At the r²SCAN0 level, FGeNSnSr₆ (F4̄3m, cubic) shows an atomic volume of 27 Å3/atom.

At the PBEsol level, As₂Ni₉Zn (P4/mmm, tetragonal) shows an atomic volume of 11 Å3/atom.

At the r²SCAN level, AlPtRuSc (Pmmm, orthorhombic) shows an atomic volume of 15 Å3/atom.

At the r²SCAN+rVV10 level, KAg2NbSe4 (Ama2) shows an atomic volume of 29 Å3/atom.

At the AM05 level, In₄PSb₃ (I4̄2m, tetragonal) shows an atomic volume of 33 Å3/atom.

At the OFR2 level, Al₃GaN₄ (C2/m, monoclinic) shows an atomic volume of 9 Å3/atom.

At the r²SCAN level, AgO₄Te (P2₁/c, monoclinic) shows an atomic volume of 12 Å3/atom.

According to r²SCAN, Tm3Y2Pt4 (P21/c) has an atomic volume of 22 Å3/atom.